First-principles data

compound  symmetry  method  resistivity times mean free path along worst axis [×10⁻¹⁶ Ω m²]
Ta5Cr4Fe  P4/mmm, No. 123  DFT (r2SCAN)  42.1